formula; space group; method; result
Co3Rb2S4; Fmmm; SevenNet-0 (machine-learned potential); "cell volume 763.2 Å³; number of atoms in the cell 36"
Se5TeZr6; P-62m; HISS+SOC; cell volume (Z = 1) 242.3 Å³
PdSe2; Pnnm; r2SCAN; "cell volume 124.8 Å³; number of formula units Z 2; volume per atom 20.79 Å³"
N3Ti4; R-3m; OFR2; cell volume (hexagonal axes, Z = 3) 221.6 Å³
ordered YMg0.25Zn0.75; Pmmm; r2SCAN; cell volume (8 atoms) 190.2 Å³
Au3Nb4; P6/mmm; r2SCAN; cell volume (7 atoms) 124.9 Å³
Ti5Rh4Pt; P4/mmm; r2SCAN; "cell volume (10 atoms) 148.7 Å³; volume per atom 14.87 Å³"
C14H8Se2; P2_1/c; r2SCAN+D3(BJ); cell volume (48 atoms) 551.2 Å³
B2N3Sc; Cm; vdW-DF-cx; "cell volume 204.3 Å³; number of atoms in the cell 24; volume per atom 8.512 Å³"
NaBiSn2Te4; R-3m; r2SCAN+rVV10; cell volume (hexagonal axes, Z = 3) 775.4 Å³
ordered Ba0.2Ca0.8Te; C2/m; MACE-MPA-0 (machine-learned potential); "cell volume 702.5 Å³; number of atoms in the cell 20"
GaAl2P3; Cc; r2SCAN; "cell volume (24 atoms) 491.3 Å³; volume per atom 20.47 Å³"
SeO3; P6322; PBEsol; cell volume (Z = 2) 74.67 Å³
Ti5Mo; P-1; PBEsol; "cell volume (Z = 1) 97.46 Å³; volume per atom 16.24 Å³"
Ag2MgS4Si; I-4; HSE06; "cell volume 348.6 Å³; number of formula units Z 2"
O7P2V; Fdd2; r2SCAN; "cell volume 1026 Å³; number of formula units Z 8; volume per atom 12.83 Å³"
Rh4NiRuAl6; I4/mmm; r2SCAN; "cell volume 311.4 Å³; number of atoms in the cell 24"
MoTi3V; R3m; r2SCAN; "cell volume (hexagonal axes, Z = 3) 242.9 Å³; volume per atom 16.19 Å³"
Br6InRb2Sc; R-3; r2SCAN+rVV10; "cell volume (hexagonal axes) 1056 Å³; number of formula units Z 3"
O4S2Th3; P4/nmm; r2SCAN+rVV10; cell volume (18 atoms) 299.3 Å³
CaY2Te4; P2/m; r2SCAN+rVV10; cell volume (Z = 1) 240.0 Å³
SeSnTe; P3m1; LDA; "cell volume 81.01 Å³; number of formula units Z 1"
Ag8STe2; C2/m; r2SCAN; "cell volume 469.5 Å³; number of atoms in the cell 22; volume per atom 21.34 Å³"
RuRhCoNi2; Cm; PBEsol; "cell volume 115.9 Å³; number of formula units Z 2; volume per atom 11.59 Å³"